Within the Bethe-Salpeter equation (on r²SCAN's bands), PbHfCl₆ in No. 15 is found to have a Bethe-Salpeter binding energy Eb of the first singlet exciton of 0.864 eV, a singlet–triplet exchange splitting of the lowest exciton of 103.5 meV, an oscillator strength f of the lowest-energy bright exciton, maximized over light polarization of 2.8 per nm³, a total oscillator strength of the lowest bright exciton of 0.94 per nm³, an energy of the first non-dark singlet exciton relative to the lowest singlet of 194 meV and an energy of the first bright exciton relative to the lowest singlet exciton of 195 meV.